Simulation summary

r2SCAN run on Pb2Pd(SeO3)2Cl2 in P2_1/c finished: wavenumber of the highest-lying longitudinal polar phonon = 802 cm-1
r²SCAN+U and HSE06 run on Zr11VO24 in Pmm2 finished: wavenumber of the highest-lying longitudinal polar phonon = 790 cm-1
r2SCAN run on CaP2O6 in P21/c finished: wavenumber of the highest-lying longitudinal polar phonon = 1315 cm-1
PBEsol+U run on CuMoF6 in P-1 finished: wavenumber of the highest-lying longitudinal polar phonon = 665 cm-1